DFT results

Ca3Ag3Zn8 (space group Immm) by r²SCAN -> mean atomic volume 18.9 Å³ per atom